CaThB8 in Cmmm | DFT (r2SCAN) | Th 6d orbital occupancy per atom: 2.4 | barycentre of the filled part of the Th 6d band referenced to the Fermi energy: -4.27 eV | Th 5f orbital occupancy per atom: 0.6 | barycentre of the filled part of the Th 5f band referenced to the Fermi energy: -2.65 eV | B 2p orbital occupancy per atom: 2.5 | barycentre of the filled part of the B 2p band referenced to the Fermi energy: -4.97 eV
pseudobrookite-type FeTi2O5 | r2SCAN+U | maximum magnetic moment on an individual atom: 3.40 μB | magnetic polarization J: 0.00 T | energy gain of the FM state over the most stable alternative spin configuration: -13 meV per magnetic atom